When HgPtCl5 (C2/c) is calculated with r2SCAN+rVV10, the width of hyperbolic range is 1.35 eV and the mean interband ε2 from 800 to 2500 nm is 0.14.

When AgNi(SO4)F (P-1) is calculated with r2SCAN+U, the elastic constant (C45) is 12.2 GPa, the elastic constant (C46) is 8.9 GPa and the elastic constant (C56) is 0.4 GPa.

When Ca2In2S5 (P-3m1) (-0.8% biaxial strain parallel to (0001)) is calculated with PET-MAD-S 1.6+D3(BJ) (machine-learned potential), the lowest optical phonon at the zone centre (negative if imaginary) is 26.84 cm⁻¹.

When LaGaOS2 (Pbcm) is calculated with DFT-r2SCAN, the mean electronic relative permittivity is 6.252 and the long-wavelength refractive index (mean over directions) is 2.500.

We ran DFT-r2SCAN on RbCuPdSe5 (P21/m) and found that its bulk modulus is 26 GPa.

When PrAuGe (P63mc) is calculated with DFT-r2SCAN, the states at Fermi level with spin-orbit coupling is 0.28 per eV per atom.

When CaCd3Zn (I4mm) is calculated with DFT-PBEsol, the formation energy is -0.20 eV per atom.

We ran r2SCAN + SOC on Ni2Pd6Pt (C2/m) and found that its spin magnetisation is 0.38 T.